At the MS0 level, ordered Hf₀.₇₅Zr₀.₂₅O₂ (I4̄2m, no. 121) shows a volume of the unit cell of 266.2 Å³ and a number of atoms in the cell of 24.

According to r2SCAN, Tm₅Co₄Si₁₄ (P2₁/c, no. 14) has a volume of the unit cell (46 atoms) of 720.8 Å³.